Q: What does HSE06 give for RhPtB2 (space group I-4m2, no. 119)?
A: The unit cell volume is 106.2 Å³, the number of atoms in the cell is 8 and the volume per atom is 13.27 Å³.

Task: estimate the PBEsol result for Ge4SSeTe2 (space group Cm, no. 8).
Answer: cell volume 373.9 Å³ and number of atoms in the cell 16

Q: What does SevenNet-l3i5 (machine-learned potential) give for In3ScO6 (space group P-6m2, no. 187)?
A: The conventional cell volume (10 atoms) is 136.5 Å³.

Q: What does r2SCAN give for CuUPN (space group P4/nmm, no. 129)?
A: The volume of the conventional unit cell is 115.3 Å³ and the number of formula units Z is 2.